We ran r²SCAN on KCrSnO4 (space group Pm) and found that its cell volume (Z = 1) is 103.2 Å³.

We ran PBEsol on Cu2InGaO4 (space group P2/m) and found that its cell volume is 97.86 Å³ and its number of formula units Z is 1.

We ran r²SCAN on BaRu2O7 (space group Ama2) and found that its cell volume (Z = 4) is 529.2 Å³.

We ran r²SCAN on ZrGe7 (space group Cmcm) and found that its cell volume (160 atoms) is 3360 Å³.

When Zr3AlN (space group Cmcm) is calculated with r²SCAN, the cell volume (20 atoms) is 349.9 Å³.

We ran r²SCAN on BaCrSe3 (space group P2_1) and found that its cell volume is 561.8 Å³ and its number of atoms in the cell is 20.

We ran r²SCAN on InSnF6 (space group Fm-3m) and found that its cell volume is 591.4 Å³ and its number of atoms in the cell is 32.

We ran optB88-vdW on FeNi3S4 (space group P-43m) and found that its cell volume is 133.9 Å³ and its number of atoms in the cell is 8.

We ran r²SCAN on cadmium gallate (CdGa2O4) (space group Imma) and found that its cell volume is 318.1 Å³ and its number of atoms in the cell is 28.

We ran HSE06 on MnFeSn (space group Pnma) and found that its cell volume is 205.1 Å³, its number of atoms in the cell is 12 and its volume per atom is 17.09 Å³.

When YTa2Si2C (space group P4/mmm) is calculated with SCAN+rVV10, the cell volume (Z = 1) is 99.08 Å³.

When SrTaSe3 (space group P6_3/mmc) is calculated with r2SCAN+rVV10, the cell volume is 251.0 Å³ and the number of atoms in the cell is 10.